Computed values

Al3Ti4Si5 (Amm2)
functional: DFT-r2SCAN
conventional cell volume: 352.8 Å³
number of formula units Z: 2

Cu2GeSSe2 (Cm)
functional: DFT-PBEsol
volume of the unit cell: 242.5 Å³
number of atoms in the cell: 12
volume per atom: 20.21 Å³

BAl2N3 (Cmc2_1)
functional: r²SCAN-L
conventional cell volume (Z = 4): 209.6 Å³

OsMg2RaH8 (P4_2/mmc)
functional: DFT-r2SCAN
conventional cell volume: 276.2 Å³
number of atoms in the cell: 24
volume per atom: 11.51 Å³

AgRbF3 (I4/mcm)
functional: DFT-PBEsol
unit-cell volume: 325.8 Å³
number of formula units Z: 4

Mg3BN3 (P63/m)
functional: DFT-PBEsol
conventional cell volume: 141.1 Å³
number of formula units Z: 2

RhZrLa (P4/nmm)
functional: r²SCAN+D4
unit cell volume: 147.1 Å³
number of atoms in the cell: 6

RhAu3 (Pm-3m)
functional: DFT (LDA)
unit cell volume (Z = 1): 63.57 Å³

Ti2BiKO6 (Fm-3m)
functional: DFT-PBE
conventional cell volume (Z = 4): 483.5 Å³
volume per atom: 12.09 Å³

Au5Cu6Mn (Immm)
functional: DFT-r2SCAN
volume of the conventional unit cell: 344.4 Å³
number of atoms in the cell: 24
volume per atom: 14.35 Å³

Al4Au3La2Ge (P-4m2)
functional: PET-OMat-S (machine-learned potential)
volume of the conventional unit cell (10 atoms): 209.8 Å³
volume per atom: 20.98 Å³

double perovskite TaScBa2O6
functional: DFT-HSE06
unit cell volume (40 atoms): 555.6 Å³